With DFT-HSE06, we obtain for Co3Mn3Ni2Pt2 [P4mm, No. 99] (remark: doubtful: the cell isn't fully relaxed) a unit-cell volume of 134.7 Å³ and a number of formula units Z of 1.
With HSEsol+SOC, we obtain for Al2C2Cr3Mo [P3m1, No. 156] a unit-cell volume (8 atoms) of 88.57 Å³.
Calculations on AsBiCaO6 [P312, No. 149] with DFT-PBEsol yield a unit-cell volume (9 atoms) of 118.5 Å³.
With HSEsol, we obtain for GeNiZr2 [P2_1/m, No. 11] a unit-cell volume of 138.9 Å³ and a number of atoms in the cell of 8.
With PET-OMAD-S (machine-learned potential), we obtain for CuSn4 [Ccce] a unit-cell volume (20 atoms) of 465.5 Å³.
Calculations on LuPaRh2 [Amm2, No. 38] with DFT-r2SCAN yield a unit-cell volume (Z = 2) of 161.0 Å³ and a volume per atom of 20.13 Å³.
With DFT-HSE06, we obtain for HfIr [Cmmm, No. 65] a unit-cell volume (Z = 4) of 138.6 Å³.
With DFT-PBEsol, we obtain for ScAlN2 [R-3m] a unit-cell volume (hexagonal axes) of 116.9 Å³ and a number of atoms in the cell of 12.
With DFT-PBEsol, we obtain for AlFe3Ni4 [I4/mmm, No. 139] a unit-cell volume of 175.3 Å³ and a number of atoms in the cell of 16.
Calculations on AuFeO6Sr2 [R-3, No. 148] with DFT-r2SCAN (remark: not the ground state; doubtful) yield a unit-cell volume (hexagonal axes, Z = 3) of 369.0 Å³ and a volume per atom of 12.30 Å³.
Calculations on Mg2Sn6Zn3 [Cmcm, No. 63] with DFT-r2SCAN yield a unit-cell volume of 1061 Å³, a number of formula units Z of 4 and a volume per atom of 24.11 Å³.
With PET-OMat-S (machine-learned potential), we obtain for Co3Fe2Pd3 [P4mm, No. 99] a unit-cell volume of 103.2 Å³, a number of formula units Z of 1 and a volume per atom of 12.89 Å³.
With DFT-r2SCAN, we obtain for NiAs-type titanium monotelluride a unit-cell volume of 85.37 Å³ and a number of formula units Z of 2.
Calculations on HfO8Ti3 [P-4m2, No. 115] with DFT-PBE yield a unit-cell volume of 125.2 Å³ and a number of formula units Z of 1.
With PET-OMAD-S (machine-learned potential), we obtain for Al4AsN3 [Pm-3m] a unit-cell volume of 88.15 Å³ and a number of formula units Z of 1.
With PBE0, we obtain for strontium phosphide (Sr3P2) [C2/m, No. 12] a unit-cell volume of 976.3 Å³ and a number of formula units Z of 6.
With r²SCAN+U, we obtain for LuTiO3 [Cc] a unit-cell volume (Z = 4) of 239.8 Å³.
Calculations on Co2La2O3S2 [I4/mmm, No. 139] with optB88-vdW (remark: not the ground state) yield a unit-cell volume (18 atoms) of 280.7 Å³.
With PET-MAD-S 1.6 (machine-learned potential), we obtain for CuInTe2 [R3m] a unit-cell volume (hexagonal axes, Z = 3) of 361.7 Å³.
Calculations on MgO2Zn [Pmn2_1, No. 31] with SevenNet-l3i5 (machine-learned potential) yield a unit-cell volume (8 atoms) of 98.63 Å³.
Calculations on MoW3Zr6 [Amm2, No. 38] with PET-MAD-S 1.6 (machine-learned potential) yield a unit-cell volume of 398.1 Å³ and a number of formula units Z of 2.
With r²SCAN+rVV10, we obtain for CaMnN2 [R-3m, No. 166] a unit-cell volume (hexagonal axes, 12 atoms) of 128.0 Å³.
Calculations on PtRh5 [P-62m, No. 189] with DFT-r2SCAN yield a unit-cell volume (Z = 1) of 84.20 Å³.
With DFT-r2SCAN, we obtain for Cs3CmSb2O6 [P-3m1, No. 164] a unit-cell volume of 275.4 Å³ and a number of atoms in the cell of 12.